Calculated properties

Ta2MoO6 in C2/m, (100) surface, ending in Mo over O / r2SCAN / surface energy per unit area: 1.1 J m-2
Li4Pm2TlIn in #123, (100) slab / r²SCAN+rVV10 / surface energy per unit area: 1.1 J m-2
LaInPO in #166, (01-12) slab, outermost layer In, subsurface P / r2SCAN / surface energy per unit area: 0.9 J m-2
Ba3Sc2TaO9 in #164, (10-10) slab, outermost layer a half-occupied layer of O, subsurface BaScO, 2 O and BaTaO / r2SCAN / surface energy per unit area: 1.2 J m-2